Formula, Symmetry, Functional, Result
Al5 P1 Sb4, #82, SevenNet-0 (machine-learned potential), volume of the conventional unit cell (20 atoms) 557.6 Å³
S1 Se5 Sn3, #156, rev-vdW-DF2, volume of the conventional unit cell 231.5 Å³; number of atoms in the cell 9; volume per atom 25.72 Å³
Bi1 F2 Se2 Y1, #6, r2SCAN+rVV10+SOC, volume of the conventional unit cell 122.7 Å³; number of atoms in the cell 6; volume per atom 20.45 Å³
As1 Cd1 Sn1, #186, r2SCAN+rVV10, volume of the conventional unit cell 343.7 Å³; number of formula units Z 4
Ti2B, C2/m, DFT-PBEsol, volume of the conventional unit cell 152.1 Å³; number of formula units Z 4; volume per atom 12.67 Å³
Al3 Ge2 Pd1 Zr3, #189, AM05, volume of the conventional unit cell 153.9 Å³; number of atoms in the cell 9
elpasolite cesium sodium yttrium fluoride, -, PET-OMAD-S (machine-learned potential), volume of the conventional unit cell (Z = 4) 731.7 Å³; volume per atom 18.29 Å³
Na3ClBr2, P-3m1, HSEsol+SOC, volume of the conventional unit cell 146.6 Å³; number of formula units Z 1
Mg3Ni2In12, I4/mmm, DFT-r2SCAN, volume of the conventional unit cell (Z = 2) 770.1 Å³; volume per atom 22.65 Å³
Co3 Fe3 Ni2, #99, DFT-PBEsol, volume of the conventional unit cell 86.48 Å³; number of formula units Z 1; volume per atom 10.81 Å³
Ag4 Ba2 Bi3 Sn1, #115, r2SCAN+rVV10, volume of the conventional unit cell 281.8 Å³; number of atoms in the cell 10; volume per atom 28.18 Å³
C1 Ge3 Si2 Ta2, #35, PET-MAD-S 1.6 (machine-learned potential), volume of the conventional unit cell 529.8 Å³; number of formula units Z 4; volume per atom 16.56 Å³
KNiO2, Pna21, r2SCAN+U, volume of the conventional unit cell (Z = 4) 241.6 Å³
scheelite-type AgTcO4, I41/a, r2SCAN+rVV10, volume of the conventional unit cell 314.9 Å³; number of atoms in the cell 24
B1 scandium(III) nitride, -, PET-MAD-S 1.6 (machine-learned potential), volume of the conventional unit cell (8 atoms) 89.81 Å³
Co1 Cu5, #123, DFT-HSE06, volume of the conventional unit cell (Z = 1) 72.26 Å³; volume per atom 12.04 Å³